First-principles data

With DFT (r2SCAN), we obtain for IrMgSn (P4/nmm, tetragonal) a plasma frequency of 4.59 eV, a root-mean-square Fermi velocity of 6.42 ×10⁵ m/s, a ρ·λ of 15.6 ×10⁻¹⁶ Ω m², a plasma frequency along the direction where it is lowest of 4.07 eV, an ωp,max of 4.83 eV and a product of bulk resistivity and mean free path (ρ0λ) along the optimal axis of 14.4 ×10⁻¹⁶ Ω m².
With DFT (r2SCAN), we obtain for BaMg₂Pd₃ (P6/mmm, hexagonal) a plasma frequency of 4.57 eV, a root-mean-square Fermi velocity of 7.25 ×10⁵ m/s, a ρ·λ of 17.9 ×10⁻¹⁶ Ω m², a plasma frequency along the direction where it is lowest of 3.55 eV, an ωp,max of 6.11 eV and a product of bulk resistivity and mean free path (ρ0λ) along the optimal axis of 10.9 ×10⁻¹⁶ Ω m².
Calculations on Ga₅Sc (Cmmm, orthorhombic) with DFT (r2SCAN) yield a plasma frequency of 6.63 eV, a root-mean-square Fermi velocity of 7.69 ×10⁵ m/s, a ρ·λ of 9.67 ×10⁻¹⁶ Ω m², a plasma frequency along the direction where it is lowest of 6.01 eV, an ωp,max of 7.35 eV and a product of bulk resistivity and mean free path (ρ0λ) along the optimal axis of 8.63 ×10⁻¹⁶ Ω m².
Calculations on Ge₂Si₂Zr₅ (Cmce, orthorhombic) with DFT (r2SCAN) yield a plasma frequency of 2.60 eV, a root-mean-square Fermi velocity of 2.82 ×10⁵ m/s, a ρ·λ of 21.9 ×10⁻¹⁶ Ω m², a plasma frequency along the direction where it is lowest of 2.26 eV, an ωp,max of 2.88 eV and a product of bulk resistivity and mean free path (ρ0λ) along the optimal axis of 17.6 ×10⁻¹⁶ Ω m².
With r2SCAN+rVV10, we obtain for I₃PtSr₃ (P2₁/m, monoclinic) a plasma frequency of 1.42 eV, a root-mean-square Fermi velocity of 3.14 ×10⁵ m/s, a ρ·λ of 83.6 ×10⁻¹⁶ Ω m², a plasma frequency along the direction where it is lowest of 0.51 eV, an ωp,max of 2.00 eV and a product of bulk resistivity and mean free path (ρ0λ) along the optimal axis of 46.4 ×10⁻¹⁶ Ω m².
Calculations on Au₂In (Cmc2₁, orthorhombic) with DFT (r2SCAN) yield a plasma frequency of 6.76 eV, a root-mean-square Fermi velocity of 11.5 ×10⁵ m/s, a ρ·λ of 13.5 ×10⁻¹⁶ Ω m², a plasma frequency along the direction where it is lowest of 5.77 eV, an ωp,max of 7.41 eV and a product of bulk resistivity and mean free path (ρ0λ) along the optimal axis of 12.0 ×10⁻¹⁶ Ω m².
With DFT (r2SCAN), we obtain for Co₂PdTi₂ (P4/mbm, tetragonal) a plasma frequency of 2.29 eV, a root-mean-square Fermi velocity of 2.33 ×10⁵ m/s, a ρ·λ of 23.7 ×10⁻¹⁶ Ω m², a plasma frequency along the direction where it is lowest of 2.27 eV, an ωp,max of 2.31 eV and a product of bulk resistivity and mean free path (ρ0λ) along the optimal axis of 23.2 ×10⁻¹⁶ Ω m².
Calculations on FeGeMn (Pnma, orthorhombic) with DFT (r2SCAN) yield a plasma frequency of 3.79 eV, a root-mean-square Fermi velocity of 4.96 ×10⁵ m/s, a ρ·λ of 19.1 ×10⁻¹⁶ Ω m², a plasma frequency along the direction where it is lowest of 3.44 eV, an ωp,max of 4.02 eV and a product of bulk resistivity and mean free path (ρ0λ) along the optimal axis of 17.0 ×10⁻¹⁶ Ω m².